First-principles data

Ba₂HfO₄ (No. 139)
functional: r2SCAN
conventional cell volume (Z = 2): 234.0 Å³

Na3TaSeS3 (R3m)
functional: r²SCAN+rVV10
conventional cell volume (hexagonal axes, 24 atoms): 981.4 Å³
volume per atom: 40.89 Å³

YCuS₂ (No. 156)
functional: r2SCAN
conventional cell volume: 81.00 Å³
number of atoms in the cell: 4
volume per atom: 20.25 Å³

Heusler ScPt₂In
functional: mBEEF
conventional cell volume: 277.2 Å³
number of formula units Z: 4
volume per atom: 17.32 Å³

dicalcium cuprate (No. 71)
functional: vdW-DF-cx
conventional cell volume (12 atoms): 148.8 Å³

RbAu2PSe4 (I222)
functional: PET-MAD-S 1.6 (machine-learned potential)
conventional cell volume: 468.2 Å³
number of atoms in the cell: 16

Mn₂MoGe (No. 139)
functional: r2SCAN
conventional cell volume (Z = 2): 114.0 Å³
volume per atom: 14.25 Å³

CoMg (No. 221)
functional: optPBE-vdW
conventional cell volume (Z = 1): 27.93 Å³

FeCo₂PtN (No. 123)
functional: r²SCAN+rVV10
conventional cell volume: 54.69 Å³
number of formula units Z: 1
volume per atom: 10.94 Å³

HgPu₂O₂ (No. 139)
functional: r2SCAN
conventional cell volume (10 atoms): 199.4 Å³

ruthenium diselenide (No. 205)
functional: SCAN
conventional cell volume (12 atoms): 210.6 Å³

CdSnSb2 (P3m1)
functional: PBE+rVV10L
conventional cell volume (Z = 1): 142.5 Å³